DFT results

Crystal & Space group & System & expt. & Method & Remark & Result \\
\hline
ordered Sc$_{0.75}$Ga$_{0.25}$N & #139 & at a pressure of 2.5 GPa & - & PBEsol on HSE06 bands + spin-orbit coupling & - & electron mobility (directional average, 300 K) 292.3 cm²/Vs; in-plane (basal) electron mobility at 300 K 389.4 cm²/Vs; electron mobility along the c axis at 300 K 98.06 cm²/Vs; orientation-averaged mobility of holes at 300 K 153.1 cm²/Vs; μ$_{h}$,ab (300 K) 166.5 cm²/Vs; μ$_{h}$ (∥ c, 300 K) 126.4 cm²/Vs \\
AlBN$_{2}$ & #8 & biaxially strained by +0.5% in the (010) plane & - & PBEsol on HSE06 bands + spin-orbit coupling & - & electron mobility (directional average, 300 K) 39.95 cm²/Vs; average in-plane electron mobility at 300 K (strain plane) 28.41 cm²/Vs; out-of-plane electron mobility at 300 K under in-plane strain 63.04 cm²/Vs; orientation-averaged mobility of holes at 300 K 12.20 cm²/Vs; average hole mobility in the strained plane at 300 K 1.875 cm²/Vs; hole drift mobility perpendicular to the plane of strain (T = 300 K) 32.84 cm²/Vs \\
ScGaAl2N4 & P3m1 & -0.5% uniaxial strain along [0001] & - & PBEsol on HSE06 bands + spin-orbit coupling & - & electron mobility (directional average, 300 K) 44.72 cm²/Vs; electron mobility parallel to the applied stress at 300 K 0.169 cm²/Vs; mean electron mobility transverse to the applied stress at 300 K 67.00 cm²/Vs; orientation-averaged mobility of holes at 300 K 20.40 cm²/Vs; longitudinal hole mobility μ$_{h}$ (along the stress, T = 300 K) 0.085 cm²/Vs; average μ$_{h}$ normal to the stress axis at 300 K 30.56 cm²/Vs \\
ordered In$_{0.5}$Al$_{0.5}$Sb & #160 & - & In0.5Al0.5Sb (alloy, F-43m): hole mobility 80 cm²/(V s) (298 K) & PBEsol on HSE06 bands + spin-orbit coupling & doubtful & electron mobility (directional average, 300 K) 7668 cm²/Vs; in-plane (basal) electron mobility at 300 K 7914 cm²/Vs; electron mobility along the c axis at 300 K 7175 cm²/Vs; average in-plane electron mobility at 300 K (strain plane) 7914 cm²/Vs; out-of-plane electron mobility at 300 K under in-plane strain 7175 cm²/Vs; orientation-averaged mobility of holes at 300 K 870.1 cm²/Vs \\
BeCN$_{2}$ & #119 & - & - & PBEsol on HSE06 bands + spin-orbit coupling & - & electron mobility (directional average, 300 K) 110.0 cm²/Vs; in-plane (basal) electron mobility at 300 K 48.61 cm²/Vs; electron mobility along the c axis at 300 K 232.6 cm²/Vs; average in-plane electron mobility at 300 K (strain plane) 48.61 cm²/Vs; out-of-plane electron mobility at 300 K under in-plane strain 232.6 cm²/Vs; orientation-averaged mobility of holes at 300 K 121.0 cm²/Vs \\
TiSiC2 & R3m & - & - & PBEsol on HSE06 bands + spin-orbit coupling & doubtful & electron mobility (directional average, 300 K) 83.18 cm²/Vs; in-plane (basal) electron mobility at 300 K 90.86 cm²/Vs; electron mobility along the c axis at 300 K 67.80 cm²/Vs; electron mobility parallel to the applied stress at 300 K 67.80 cm²/Vs; mean electron mobility transverse to the applied stress at 300 K 90.86 cm²/Vs \\